monoclinic TeS₂ (tellurium disulfide) (C2, no. 5) (carriers: electrons) was studied in a thermal average over PBEsol's bands (fitted to HSE06's, with spin-orbit coupling), where its electrons' conductivity mass on HSE06's bands equals 0.939 mₑ.
Within a thermal average over PBEsol's bands (fitted to HSE06's), tetragonal Ga2 Mg1 N4 Sn1 (I-42m, no. 121) is found to have an electrons' conductivity mass on HSE06's bands of 0.192 mₑ.